Computed values

compound  space group  method  result
WS3  P4/nmm  PET-MAD-S 1.6 (machine-learned potential)  conventional cell volume (8 atoms) 226.2 Å³
Sr2MnB2O6  P21/c  PBE+U  unit cell volume (Z = 2) 301.0 Å³
Ag4In3GaO8  P-3m1  r2SCAN  cell volume V 224.7 Å³; number of formula units Z 1
GaAl2  I4/mmm  PBE+D3  conventional cell volume (Z = 2) 99.29 Å³; volume per atom 16.55 Å³
Re8RuAl2Si3  P4/mmm  r2SCAN  cell volume V 190.4 Å³; number of formula units Z 1
CaCd2AsSb  P3m1  optPBE-vdW  unit-cell volume 137.0 Å³; number of formula units Z 1; volume per atom 27.40 Å³
Sr3Au2SnPb3  Cm  PBEsol  volume of the conventional unit cell (Z = 2) 526.5 Å³
Ag3BiTe3  R-3  r2SCAN  cell volume V (hexagonal axes) 1207 Å³; number of formula units Z 6